TASK run on Re2MoSe2Te4 in P3m1, no. 156 (remark: another spin order may be lower) finished: total magnetic moment = 1.79 μB/formula unit